Computed values

| crystal | space group | functional | remark | result |
|---|---|---|---|---|
| a-SiSe (atomic ratio Si:Se = 5:95) | - | r2SCAN+rVV10 | a learned potential made the glass; this method failed its lab check; its conductivities tend to be low | Allen-Feldman thermal conductivity at 600 K 0.132 W/m-K |
| SrGaSi | P-6m2 | GAM | - | electronic DOS in a window of about ±0.4 eV centered on the Fermi energy 0.386 states/eV per atom |